Calculated properties

- Zn4Sm3Li9 (space group No. 123): DFT-r2SCAN (remark: 4f moments left out) maximum atomic magnetic moment μ_max 0.11 μ_B, net magnetization 0.01 T, absolute spin polarisation at the Fermi level 4 %, lowest energy among non-FM spin configurations, referenced to FM 4 meV per magnetic atom
- Fe3Ta3C (space group No. 227): DFT-r2SCAN maximum atomic magnetic moment μ_max 2.55 μ_B, net magnetization 0.76 T, absolute spin polarisation at the Fermi level 59 %, lowest energy among non-FM spin configurations, referenced to FM 143 meV per magnetic atom
- Al4Fe5Mn2V2 (space group No. 63): DFT-r2SCAN maximum atomic magnetic moment μ_max 3.49 μ_B, net magnetization 0.50 T, absolute spin polarisation at the Fermi level 25 %, lowest energy among non-FM spin configurations, referenced to FM 6 meV per magnetic atom
- Sr2NiO4 (space group I4/mmm): r2SCAN+U maximum atomic magnetic moment μ_max 0.85 μ_B, net magnetization 0.00 T, absolute spin polarisation at the Fermi level 100 %, lowest energy among non-FM spin configurations, referenced to FM 9.3 meV per magnetic atom
- Ti3Sb (space group No. 67): DFT-r2SCAN maximum atomic magnetic moment μ_max 1.05 μ_B, net magnetization 0.00 T, absolute spin polarisation at the Fermi level 0.0 %, lowest energy among non-FM spin configurations, referenced to FM -21 meV per magnetic atom
- Co2FeMn (space group No. 225): DFT-r2SCAN maximum atomic magnetic moment μ_max 3.15 μ_B, net magnetization 2.31 T, absolute spin polarisation at the Fermi level 21 %, lowest energy among non-FM spin configurations, referenced to FM 259 meV per magnetic atom
- CuTlRb2F6 (space group No. 225): DFT-r2SCAN maximum atomic magnetic moment μ_max 1.03 μ_B, net magnetization 0.00 T, lowest energy among non-FM spin configurations, referenced to FM -108 meV per magnetic atom
- ThMnF6 (space group No. 31): r2SCAN+U maximum atomic magnetic moment μ_max 4.29 μ_B, net magnetization 0.00 T, lowest energy among non-FM spin configurations, referenced to FM -5 meV per magnetic atom
- ScFe3O6 (space group No. 146): DFT-r2SCAN maximum atomic magnetic moment μ_max 3.82 μ_B, net magnetization 0.56 T, lowest energy among non-FM spin configurations, referenced to FM -269 meV per magnetic atom
- MoVNaCl6 (space group No. 146): r2SCAN+U (remark: the magnetic order is undecided) maximum atomic magnetic moment μ_max 2.50 μ_B, net magnetization 0.00 T, lowest energy among non-FM spin configurations, referenced to FM -0.4 meV per magnetic atom
- UThF9 (space group No. 89): r2SCAN+U (remark: the magnetic order is undecided) maximum atomic magnetic moment μ_max 0.87 μ_B, net magnetization 0.08 T, lowest energy among non-FM spin configurations, referenced to FM 0.0 meV per magnetic atom
- NaPdZr2F11 (space group C2/m): DFT-PBE maximum atomic magnetic moment μ_max 1.40 μ_B, net magnetization 0.00 T, lowest energy among non-FM spin configurations, referenced to FM -7 meV per magnetic atom